## Cu1 La1 Mg2 in F-43m
LAK results
unit cell volume (Z = 4): 381.6 Å³

## H2 Mg1 in Fm-3m
PBEsol results
conventional cell volume: 105.1 Å³
number of atoms in the cell: 12
volume per atom: 8.758 Å³